DFT results

* tetragonal Ni$_{4}$PdAuFe$_{2}$ [#123]: PBEsol+SOC (remark: another spin order may be lower) magnetic moment 8.86 μB/formula unit
* hexagonal BeCo$_{3}$U$_{2}$ [#194]: PBEsol magnetic moment 0.00 μB/formula unit
* orthorhombic CuNi$_{3}$ [#25]: r2SCAN magnetic moment 1.90 μB/formula unit
* orthorhombic ZrMnCu$_{2}$S$_{4}$ [#42]: PBEsol magnetic moment 0.00 μB/formula unit
* BaHgGe2O6 [P-1]: r2SCAN magnetic moment 0.00 μB/formula unit
* monoclinic ScCu$_{3}$O$_{3}$ [#13]: r2SCAN magnetic moment 0.00 μB/formula unit
* monoclinic CoY$_{4}$Se$_{3}$ [#13]: r2SCAN magnetic moment 0.00 μB/formula unit
* triclinic MoNICl$_{2}$ [#2]: r²SCAN+D4 magnetic moment 0.00 μB/formula unit
* K2Al2Ti3O10 [C2/m]: r²SCAN+rVV10 magnetic moment 0.00 μB/formula unit
* tetragonal NiFe$_{4}$ [#87]: r2SCAN magnetic moment 11.67 μB/formula unit
* rhombohedral Ni$_{9}$ScLu$_{2}$ [#160]: r2SCAN magnetic moment 2.07 μB/formula unit
* tetragonal PdFe$_{5}$Mn$_{2}$ [#99]: rev-vdW-DF2 (remark: another spin order may be lower) magnetic moment 14.63 μB/formula unit
* orthorhombic Ga$_{2}$MnSi$_{3}$ [#65]: r2SCAN (remark: the magnetic order is undecided) magnetic moment 0.00 μB/formula unit
* tetragonal Fe$_{2}$Ge$_{3}$ [#116]: LDA magnetic moment 0.00 μB/formula unit
* Ba3Pd2 [R3m]: r2SCAN magnetic moment 0.00 μB/formula unit
* orthorhombic Sn$_{3}$CrAg$_{8}$Te$_{4}$S$_{8}$ [#42]: r²SCAN+rVV10 magnetic moment 0.00 μB/formula unit
* monoclinic Ga$_{2}$CoMg [#14]: r2SCAN magnetic moment 0.00 μB/formula unit
* monoclinic Ir$_{3}$GdO$_{6}$ [#12]: r2SCAN (remark: the magnetic order is undecided) magnetic moment 7.0 μB/formula unit
* triclinic MnMgBr$_{6}$ [#2]: r2SCAN (remark: another spin order may be lower) magnetic moment 3.00 μB/formula unit
* VSi4C4Sn [Cm]: rMS-RPBEl (remark: another spin order may be lower) magnetic moment 1.0 μB/formula unit
* K2OsCl5Br [I4mm]: r2SCAN (remark: another spin order may be lower) magnetic moment 2.00 μB/formula unit
* tetragonal ReFe$_{3}$Gd$_{4}$Si$_{4}$ [#121]: PBEsol+SOC (remark: another spin order may be lower) magnetic moment 29.49 μB/formula unit
* triclinic Au$_{2}$MoO$_{6}$C [#2]: r²SCAN+rVV10 magnetic moment 0.00 μB/formula unit
* Mn3Zn2Ga [P4/mmm]: revPBE (remark: another spin order may be lower) magnetic moment 8.51 μB/formula unit
* Ta2Mn4GeSi [P4/mmm]: PBEsol+SOC (remark: another spin order may be lower) magnetic moment 0.75 μB/formula unit
* cubic Co$_{4}$ReY [#216]: r²SCAN+rVV10 (remark: another spin order may be lower) magnetic moment 8.18 μB/formula unit
* cubic Ga$_{3}$Fe$_{8}$V$_{4}$Si [#221]: r2SCAN magnetic moment 0.00 μB/formula unit
* orthorhombic Ta$_{3}$Ge [#63]: PBEsol magnetic moment 0.00 μB/formula unit
* cubic CuNi$_{4}$Sc [#216]: r2SCAN (remark: the magnetic order is undecided) magnetic moment 1.03 μB/formula unit
* trigonal EuBaCs$_{2}$I$_{6}$ [#143]: PBE magnetic moment 7.0 μB/formula unit
* hexagonal InSc$_{3}$: LDA magnetic moment 0.85 μB/formula unit
* MgMn8Si10O30 [P1]: r²SCAN+U (remark: the magnetic order is undecided) magnetic moment 10.00 μB/formula unit